Computed values

Ir₃Tm₅ (P6₃/mcm) | DFT-r2SCAN | states at the Fermi level per eV per atom of its element (Tm 5d) 0.51 | states at the Fermi level per eV per atom of its element (Ir 5d) 0.19
Ca2AuSi2 (C2/m) | DFT-r2SCAN | states at the Fermi level per eV per atom of its element (Ca 3d) 0.26 | states at the Fermi level per eV per atom of its element (Au 5d) 0.086 | states at the Fermi level per eV per atom of its element (Si 3p) 0.39
Ta2Co21B6 (Fm-3m) | DFT-r2SCAN | states at the Fermi level per eV per atom of its element (Ta 5d) 0.36 | states at the Fermi level per eV per atom of its element (Co 3d) 0.81 | states at the Fermi level per eV per atom of its element (B 2p) 0.17
Y₆Si₂TeS₃ (C2/m) | DFT-r2SCAN | states at the Fermi level per eV per atom of its element (Y 4d) 0.45 | states at the Fermi level per eV per atom of its element (Si 3p) 0.11 | states at the Fermi level per eV per atom of its element (Te 5s) 0.003 | states at the Fermi level per eV per atom of its element (Te 5p) 0.080 | states at the Fermi level per eV per atom of its element (S 3p) 0.048